Crystal; Symmetry; Case; Theory; Remark; Strain energy [meV per atom]
hexagonal BiCa; P6_3/mmc, #194; -0.8% biaxial strain in the (0001) plane; r2SCAN; doubtful; 1.169